Simulation summary

TiPt8 (I4/mmm) / r2SCAN / interband ε$_{2}$ at 3 eV 17 / interband ε$_{2}$ at 5 eV 5.4